Cs2W3O9(TeO3) in P63 by r2SCAN+rVV10 => cell volume 570.2 Å³, number of formula units Z 2, volume per atom 15.84 Å³